Calculated properties

With GGA-PBE, we obtain for B2 TiBe a unit cell volume (Z = 1) of 25.20 Å³ and a volume per atom of 12.60 Å³. Calculations on Cu$_{5}$CoPd$_{3}$Pt in Pmm2 with r²SCAN yield a cell volume V of 129.8 Å³ and a number of atoms in the cell of 10. Calculations on CoCuAl3 in P3m1 with GGA-PBEsol yield a volume of the conventional unit cell of 69.09 Å³ and a number of atoms in the cell of 5. With GGA-PBE, we obtain for Sr$_{2}$Hg$_{2}$CTe in P-6 a volume of the conventional unit cell of 491.8 Å³ and a number of atoms in the cell of 18. Calculations on SrSnSSe in P4/mmm with WC yield a conventional cell volume of 107.0 Å³, a number of formula units Z of 1 and a volume per atom of 26.74 Å³. With r2SCAN+D4, we obtain for CdSb$_{2}$S$_{3}$I$_{2}$ in C2/m a volume of the unit cell (Z = 4) of 958.7 Å³ and a volume per atom of 29.96 Å³. With AM05, we obtain for B20 NiSi a volume of the unit cell (8 atoms) of 88.66 Å³ and a volume per atom of 11.08 Å³. With r2SCAN+rVV10, we obtain for SnZnO$_{2}$ in P4mm a volume of the conventional unit cell of 66.67 Å³ and a number of atoms in the cell of 4. With r²SCAN, we obtain for Rb$_{2}$KScF$_{6}$ in R3 a unit-cell volume (hexagonal axes) of 580.5 Å³ and a number of atoms in the cell of 30. With LDA, we obtain for hcp Ru in P63/mmc a unit cell volume of 26.18 Å³ and a number of atoms in the cell of 2. With r²SCAN, we obtain for KRuP in P4/nmm a unit cell volume (Z = 2) of 168.7 Å³ and a volume per atom of 28.11 Å³. With GGA-PBEsol, we obtain for wurtzite BeTe a unit cell volume (4 atoms) of 88.34 Å³. Calculations on TiZrO$_{4}$ in Pmn2$_{1}$ with r²SCAN yield a cell volume V (12 atoms) of 139.8 Å³ and a volume per atom of 11.65 Å³. With r²SCAN, we obtain for Li4MnCl6F in I-4m2 a cell volume of 515.5 Å³ and a number of formula units Z of 2. Calculations on Ba$_{4}$AlSi$_{3}$ in Pmc2$_{1}$ with r²SCAN yield a conventional cell volume (16 atoms) of 526.6 Å³ and a volume per atom of 32.91 Å³. Calculations on B$_{4}$N$_{2}$PAs in P3m1 with GFN1-xTB (tight binding) yield a unit cell volume of 75.01 Å³ and a number of formula units Z of 1.